Calculated properties

compound & symmetry & theory & result \\
\hline
SrLaRh$_2$O$_6$ & #44 & r2SCAN & local magnetic moment on Rh 0.28 μB \\
Li2Hg2IrO6 & C2/m & r2SCAN & local magnetic moment on Ir 0.34 μB \\
CdIrCl$_6$ & #5 & r2SCAN+rVV10 & local magnetic moment on Ir 0.48 μB \\
Ag$_5$NiCl$_{12}$ & #12 & r2SCAN+U+rVV10 & local magnetic moment on Ni 1.67 μB \\
Li2UF6 & P-31m & r2SCAN+U & local magnetic moment on U 1.68 μB \\
CoNi$_2$Cu$_2$ & #164 & r2SCAN & local magnetic moment on Co 2.00 μB; local magnetic moment on Ni 0.72 μB \\
SrYMg$_2$ & #123 & r2SCAN & local magnetic moment on Y 0.14 μB \\
CrBO$_3$ & #167 & r2SCAN+U & local magnetic moment on Cr 2.49 μB \\